Calculated properties

r2SCAN+rVV10 run on OsCl2F3 (space group #2) finished: net spin moment = 0.00 μ_B/atom